Within r2SCAN+SOC, tetragonal In7PSb6 (I-4m2) is found to have a volume of the unit cell (28 atoms) of 945.0 Å³ and a volume per atom of 33.75 Å³. Pb3Mg3S2Se4 (P4mm) was studied in r2SCAN, where its volume of the unit cell equals 296.6 Å³, its number of formula units Z equals 1 and its volume per atom equals 24.71 Å³. cubic SrF2 was studied in r2SCAN, where its volume of the unit cell equals 194.2 Å³, its number of atoms in the cell equals 12 and its volume per atom equals 16.18 Å³. tetragonal Pd9Cu2Sb (P4/mmm) was studied in r2SCAN, where its volume of the unit cell (12 atoms) equals 178.1 Å³ and its volume per atom equals 14.84 Å³.